[r2SCAN] Mn₈Ga₄CN₃ [P3̄m1]: energy above the convex hull = 46 meV atom⁻¹, E_coh = 4.04 eV atom⁻¹, DOS at the Fermi level = 0.44 per eV per atom, unenhanced Sommerfeld coefficient γ = 16.8 mJ/(mol K²), D_calc = 6.80 g/cm³
[ab initio molecular dynamics (r2SCAN, at a learned potential's melting point)] Ti₃Si₂ [P4/mbm]: latent heat of fusion (AIMD) = 197.0 kJ/mol, volume change on melting = 6.7 %, AIMD crystal volume at the calculated melting temperature = 16.35 Å^3/atom, melt density from ab initio molecular dynamics at the calculated melting temperature = 3.81 g/cm³, atom-averaged self-diffusivity of the melt at the predicted melting point from first-principles molecular dynamics = 2.6 10⁻⁵ cm²/s, N(E_F) of the liquid at the calculated T_m (AIMD) = 0.96 per eV and atom
[r2SCAN+rVV10] AgIn₃Bi [P2₁/m]: energy above the convex hull = 91 meV atom⁻¹, E_coh = 2.69 eV atom⁻¹, DOS at the Fermi level = 0.40 per eV per atom, unenhanced Sommerfeld coefficient γ = 4.75 mJ/(mol K²), D_calc = 8.66 g/cm³, formation energy E_f calculated with spin–orbit coupling (SOC) = 0.038 eV atom⁻¹
[r2SCAN] Ba6Mg23 [Fm-3m]: C_V,m at 50 K = 244 J/(mol K), C_V,m at 100 K = 502 J/(mol K), C_V,m at 200 K = 655 J/(mol K), C_V,m at 298 K = 690 J/(mol K), C_V,m at 600 K = 716 J/(mol K), C_V,m at 1000 K = 719 J/(mol K)
[r2SCAN] AgAl₄ [I4/mmm]: energy above the convex hull = 26 meV atom⁻¹, E_coh = 3.44 eV atom⁻¹, DOS at the Fermi level = 0.35 per eV per atom, unenhanced Sommerfeld coefficient γ = 4.10 mJ/(mol K²), D_calc = 4.43 g/cm³
[r2SCAN] Li₂CrTiS₄ [P2/m]: energy above the convex hull = 30 meV atom⁻¹, E_coh = 4.33 eV atom⁻¹, DOS at the Fermi level = 0.32 per eV per atom, unenhanced Sommerfeld coefficient γ = 6.08 mJ/(mol K²), D_calc = 3.14 g/cm³
[r2SCAN+U] Mg₁₄MnVO₁₆ [P4/mmm]: vibrational contribution to the entropy at 50 K = 6 J/(mol K), vibrational contribution to the entropy at 100 K = 51 J/(mol K), vibrational contribution to the entropy at 200 K = 246 J/(mol K), vibrational contribution to the entropy at 298 K = 458 J/(mol K), vibrational contribution to the entropy at 600 K = 931 J/(mol K), vibrational contribution to the entropy at 1000 K = 1322 J/(mol K)
[PET-OMAD-S (machine-learned potential)] Ru₄AlGa₃ [Im3̄m]: orientation-averaged linear thermal expansion coefficient α_L(300 K) = 10.03 10⁻⁶/K, Grüneisen parameter at 300 K = 2.153, heat capacity at 300 K under constant pressure = 189.12 J/(mol K), absolute entropy at 298.15 K = 242.96 J/(mol K)